Computed values

| compound | space group | method | result |
|---|---|---|---|
| spinel MnGa₂O₄ | - | r2SCAN+U | volume of the unit cell 604.2 Å³; number of atoms in the cell 56 |
| Mg₃BiH₃ | Pm-3m, cubic | PET-MAD-S 1.6 (machine-learned potential) | conventional cell volume (Z = 1) 152.0 Å³ |